NaCa₂PuO₆ (P2₁/c, No. 14) was studied in r2SCAN shifted to the HSE06 gap, where its lowest photon energy with direct absorption coefficient α_dir ≥ 1 μm⁻¹ equals 3.51 eV, its calculated absorption onset relative to the band gap equals 0.20 eV, its lowest photon energy with direct absorption coefficient α_dir ≥ 10 μm⁻¹ equals 3.69 eV, its direct optical absorption coefficient α at λ = 589 nm equals 0.00 per μm and its η_max of an ideal 0.5 μm thick solar cell (direct transitions only) equals 1.2 %.

Within r2SCAN, the (010) surface of Tl2SnTe3 (Pnma) is found to have an E_surf of 0.16 J/m².

KCuZrTe2S (Cmcm) was studied in r2SCAN+rVV10, where its intraband plasma frequency equals 0.44 eV, its root mean square (RMS) electron velocity on the Fermi surface equals 3.01 ×10⁵ m/s, its electrical resistivity times electron MFP equals 866 ×10⁻¹⁶ Ω m², its lowest plasma frequency ωp equals 0.14 eV, its largest principal value of ωp equals 0.73 eV and its product of resistivity and electron mean free path along the most favourable axis equals 334 ×10⁻¹⁶ Ω m².

Within r2SCAN, CrRh (Pmma, No. 51) is found to have an average spin moment per Cr atom including induced moments of 2.59 μ_B.

Within r2SCAN, Ga₄SnO₈ (C2/m, No. 12) is found to have a K/μ of 2.27, a longitudinal speed of sound of 6.71 km/s, a transverse acoustic velocity of 3.53 km/s, a Debye sound velocity vD of 3.95 km/s, a Debye temperature θD of 520 K and a minimum lattice thermal conductivity of 1.5 W/m-K.

Within HSE06, double perovskite Ba₂InSbO₆ is found to have a calculated band gap of 2.62 eV.

Li₄CrVTe₂O₁₂ (P1, No. 1) was studied in r2SCAN, where its tellurium 5p occupation number per atom equals 1.2, its barycentre of the filled part of the Te 5p band referenced to the valence band edge Ev equals -6.88 eV, its oxygen 2p occupation number per atom equals 5.0 and its barycentre of the filled part of the O 2p band referenced to the valence band edge Ev equals -3.82 eV.

RhIrIn₂ (P4/mmm, No. 123) was studied in r2SCAN, where its bare intraband plasma frequency ħω_p equals 4.98 eV, its lowest of the three principal unscreened plasma energies equals 4.70 eV, its lowest plasmon excitation energy equals 12.82 eV, its solar absorptance αs (opaque) equals 46 %, its T_lum (film thickness 10 nm) equals 31 % and its spectral width of the hyperbolic regime equals 0.00 eV.

P-type transport in CaAg₂PdF₆ (C2/m, No. 12) was studied in r2SCAN with spin–orbit coupling (remark: The undoped crystal's own electrons and holes change the coefficient by 10 μV/K or more up to 10¹⁸ per cm³ at 900 K, and the second set's often at heavier doping and lower temperature too. Those values hang on the gap, and on giving electrons and holes the same relaxation time. r2SCAN usually makes a gap too narrow. HSE06 gives these bands a gap of 3.35 eV; The holes are so heavy that they may hop rather than move in bands, which the calculation assumes), where its S at carrier concentration 1e+18 cm⁻³ and T = 600 K equals 817 μV K⁻¹, its S at carrier concentration 1e+19 cm⁻³ and T = 600 K equals 619 μV K⁻¹, its S at carrier concentration 1e+20 cm⁻³ and T = 600 K equals 420 μV K⁻¹ and its S at carrier concentration 1e+21 cm⁻³ and T = 600 K equals 219 μV K⁻¹.

Within r2SCAN, Nb5As (Cmmm) is found to have an atomic volume of 17.4 Å3/atom.

Y₃Sc₂Sb₃ (P6₃/mcm, No. 193) was studied in r2SCAN+rVV10, where its net spin moment equals 0.19 Bohr magnetons per atom.

Within r2SCAN+SOC, CaAl₂PtPb (Fmm2, No. 42) is found to have an atomic volume of 21.6 Å3/atom.

Fr₂KH₃ (Immm, No. 71) was studied in r2SCAN+rVV10, where its calculated direct band gap equals 2.56 eV, its calculated electronic band gap Eg with SOC included equals 2.45 eV and its calculated Eg^dir (with SOC) equals 2.54 eV.

Y₃PdAg₂In₃ (P6̄2m, No. 189) was studied in r2SCAN, where its electric field gradient (EFG) Vzz at silver nuclei equals 8.00 ×10²¹ V/m², its ηQ(Ag) equals 0.00, its electric field gradient (EFG) Vzz at indium nuclei equals -5.24 ×10²¹ V/m², its ηQ(In) equals 0.28, its size of the In NMR quadrupolar coupling CQ equals 97.8 MHz and its maximum indium nuclear quadrupole resonance (NQR) frequency equals 16.2 MHz.

Within r2SCAN, Sr₂GeS₃ (C2/c, No. 15) is found to have a heat of formation of -1.68 eV per atom.

Within r2SCAN with spin–orbit coupling, FeB-type hafnium monosilicide (remark: The undoped crystal's own electrons and holes change the coefficient by 10 μV/K or more up to 10²¹ per cm³ at 300 K, up to 10²¹ at 600 K and up to 10²¹ at 900 K, and the second set's often at heavier doping and lower temperature too. Those values, of which some even have their sign reversed, hang on the overlap, and on giving electrons and holes the same relaxation time. HSE06 gives these bands no gap) is found to have a Seebeck coefficient at zero doping and 300 K with 1/τ(E) ∝ DOS(E) of -18 μV K⁻¹, a Seebeck coefficient at zero doping and 600 K with 1/τ(E) ∝ DOS(E) of -23 μV K⁻¹ and a Seebeck coefficient at zero doping and 900 K with 1/τ(E) ∝ DOS(E) of -26 μV K⁻¹.